Ca₄RhSn₈ (Pmm2) by r2SCAN -> maximum ρλ over the transport axes 58.2 ×10⁻¹⁶ Ω m²
HgBiAs (Cmcm) by r2SCAN+rVV10 -> absolute value of the nuclear quadrupole coupling constant of arsenic 20.5 MHz, position of the highest-frequency peak in the arsenic NQR spectrum 10.6 MHz
PdPt₃In₄ (Im-3m) by r2SCAN -> density of states N(E) averaged over approximately EF ± 0.2 eV 0.307 states/eV per atom
RbBiO2 (C2/c) by r2SCAN -> mean Rb on-site force constant 41 N/m, mean Bi on-site force constant 273 N/m, mean O on-site force constant 134 N/m
Fr₂LiGaF₆ (P-3m1) by r2SCAN -> ΔE_hull 0.0 meV/atom, calculated density 5.91 g cm⁻³, spin-orbit-corrected formation energy per atom -3.047 eV/atom
Ru3RhAl4 (I4/mmm), (100) surface, 10.5 Å film by LDA -> work function 4.89 eV
InSbS₃ (Pnma), Sb antisite on the In site by r2SCAN+rVV10 with HSE06 band edges (remark: further charges may be stable) -> number of unpaired electrons (q = +2) 0.00, number of unpaired electrons (q = +1) 1, number of unpaired electrons (q = 0) 0.00
cooperite (PtS), +2% uniaxial strain along [100] by r2SCAN -> frequency of the lowest Γ-point optical mode (negative values denote imaginary frequencies) 107.1 cm^-1, mean phonon thermal conductivity κph at a temperature of 300 K 71.86 W m-1 K-1, κL (⊥ c, 300 K) 74.44 W m-1 K-1, κL,c(300 K) 66.72 W m-1 K-1, isotropic average of the lattice thermal conductivity tensor at 300 K in the absence of isotopic disorder 75.50 W m-1 K-1
CaIn₂F₈ (C2/m) by r2SCAN (remark: without LO-TO splitting) -> top zone-centre optical mode 568 cm^-1
CoPtCu₁₀ (C2/m) by PET-OMat-S (machine-learned potential) -> E_form 0.02 eV/atom
ZrCu₂Zn (Fm-3m) by r2SCAN -> imaginary part of the interband dielectric function at 0.5 eV 25, imaginary part of the interband dielectric function at 0.75 eV 34, imaginary part of the interband dielectric function at 1 eV 29, imaginary part of the interband dielectric function at 1.25 eV 24, imaginary part of the interband dielectric function at 1.5 eV 20, imaginary part of the interband dielectric function at 2 eV 12
Sr2AuO2Br (R-3m) by BEEF-vdW -> frequency of the lowest Γ-point optical mode (negative values denote imaginary frequencies) 47.22 cm^-1
Ni₂PtCu₅ (I4/mmm) by r2SCAN -> d ln M/d ln V 2.79, bulk modulus 191 GPa
LaRh2In (P4/mmm) by r2SCAN -> intraband plasma frequency 3.01 eV, rms electron group velocity at EF 5.53 ×10⁵ m/s, λ × ρ0 31.9 ×10⁻¹⁶ Ω m², smallest intraband plasma frequency 2.97 eV, plasma frequency along the direction where it is highest 3.03 eV, ρλ along the most favorable axis 31.3 ×10⁻¹⁶ Ω m²
Au3Cu (Pmmn), -1.6% biaxial strain in the (001) plane by SevenNet-l3i5 (machine-learned potential) -> E(ε) − E(0) 3.129 meV/atom, mean in-plane stress (negative in compression) -1.883 GPa
BaW₂O₆ (Cmcm), (110) face by r2SCAN -> work function 2.39 eV
Ba3Zn2Ge3 (Cmcm) by r2SCAN -> Vzz(Zn) -2.89 ×10²¹ V/m², EFG asymmetry parameter η at the Zn site 0.25, absolute value of the nuclear quadrupole coupling constant of zinc 8.52 MHz, position of the highest-frequency peak in the zinc NQR spectrum 2.53 MHz
Zr2ZnAl (I4/mmm) by r2SCAN -> Bader volume averaged over Zr sites 17.3 Å3, Bader volume averaged over Zn sites 19.8 Å3, Bader volume averaged over Al sites 20.9 Å3
Zn₃CoAl₈O₁₆ (P-4m2) by r2SCAN+U -> bulk modulus B 212 GPa
TiCo₄Ge₃ (I4/mmm) by r2SCAN (remark: doubtful) -> elastic stiffness c44 34.72 GPa, Poisson's ratio (Voigt–Reuss–Hill average) 0.370, vL (polycrystal) 5.446 km s⁻¹, polycrystalline shear wave velocity 2.474 km s⁻¹, Debye temperature derived from elastic moduli 360.9 K
Ba₂ScBiO₆ (Fm-3m) by HSE06 -> length of lattice vector a 8.363 angstrom, calculated density 7.093 g cm⁻³, average distance from each atom to its closest neighbor 2.259 angstrom
Y2HfZrAs4 (P2/m) by r2SCAN -> computed band gap in the presence of spin-orbit coupling 0.00 eV
Ba₂ZnO₃ (C2/c) by r2SCAN -> electron eff. mass (7° off the (100) normal) 0.38 m_e, me*[010] 0.44 m_e, me* at 7° from c 0.46 m_e
KHo₂CuSe₄ (Cmcm) by r2SCAN+rVV10 -> K/μ 1.76, longitudinal wave velocity 3.87 km s⁻¹, transverse speed of sound 2.20 km s⁻¹, mean sound speed 2.44 km s⁻¹, Debye temperature θD 250 K, minimum lattice thermal conductivity 0.54 W m-1 K-1
Ba₃Si₆O₁₂N₂ (P-3), at 300 K by r2SCAN -> cubic anharmonic force as a percentage of the harmonic force at classical thermal displacements 14, 4ph percentage of the scattering rate of heat-carrying modes 6, 100 × κC/(κP + κC) 12
Sc6Sn2As (P-62m) by r2SCAN -> maximum ρλ over the transport axes 37.2 ×10⁻¹⁶ Ω m², current spin polarization 31 %
Fe₂IrPt₅ (Pbam) by r2SCAN -> net spin moment 0.00 μB/atom
Ca₂CoIrO₆ (P-1) by r2SCAN+U -> V/N 11.6 Å³/atom
CdSiP₂ chalcopyrite, hole-type charge carriers by HSE06+SOC -> maximum power factor divided by relaxation time at 300 K 28 ×10¹⁰ W/(m K² s), maximum power factor divided by relaxation time at 600 K 58 ×10¹⁰ W/(m K² s), maximum power factor divided by relaxation time at 900 K 72 ×10¹⁰ W/(m K² s)
Zr4RhPt (Cmmm) by r2SCAN -> Fermi-level DOS projected onto Zr 4d orbitals (per eV per Zr atom) 0.58, Fermi-level DOS projected onto Rh 4d orbitals (per eV per Rh atom) 0.39, Fermi-level DOS projected onto Pt 5d orbitals (per eV per Pt atom) 0.28
Sn₂GeS₄ (P2₁/c) by HSE06 -> computed direct band gap 2.33 eV, computed band gap in the presence of spin-orbit coupling 2.17 eV, computed minimum direct band gap with spin-orbit coupling 2.32 eV
WRh₃Pt (P-1) by r2SCAN -> DOS(EF) (with SOC) 0.95 per eV per atom, cohesive energy per atom with spin-orbit coupling (SOC) 5.88 eV/atom